Calculated properties

ScTaGe [No. 129], (101) facet, top layer Ge, then Ta
functional: DFT-r2SCAN
surface formation energy: 2.19 J m-2

InFeF3 [Pm-3m]
functional: r²SCAN-L
electronic DOS in a window of about ±0.4 eV centered on the Fermi energy: 0.694 states/eV per atom
spin polarization around the Fermi energy: -100 %
largest local magnetic moment (spin contribution): 3.674 μ_B

HfCu3Si2 [C2/m]
functional: DFT-r2SCAN
unscreened Drude plasma frequency ħω_p: 4.09 eV
minimum unscreened ħω_p over polarizations: 3.80 eV
lowest plasmon energy: 18.01 eV
solar energy absorption of an opaque layer: 45 %
visible light transmission (VLT) through a 10 nm film: 23 %
spectral width of the hyperbolic regime: 0.00 eV

C₈H₈DyNO₉ [No. 2]
functional: r²SCAN+rVV10
electron m* at 16° relative to [101̄]: 3.2 m0
m_e* at 12° from b: 4.9 m0
electron m* at 18° relative to [11̄1]: 5.9 m0

SrNiSb [No. 12]
functional: r²SCAN+rVV10
V_zz at the Sr nucleus: -2.90 ×10²¹ V/m²
η of the EFG at Sr: 0.11
absolute value of eQV_zz/h at the strontium nucleus: 21.4 MHz
highest Sr NQR frequency: 3.56 MHz
V_zz at the Ni nucleus: -2.27 ×10²¹ V/m²
η of the EFG at Ni: 0.61

CsNaMg₂Sb₂ [No. 164]
functional: DFT-HSE06
conduction-band effective mass: 0.30 m0

AuCu₂Zn [No. 119], (100) facet, 7.5 Å film
functional: HSEsol
theoretical bandgap: 0.00 eV

P [No. 53]
functional: r²SCAN+rVV10
remark: elastically unstable
C44: -8.2 GPa
C55: 53.7 GPa
C66: -7.2 GPa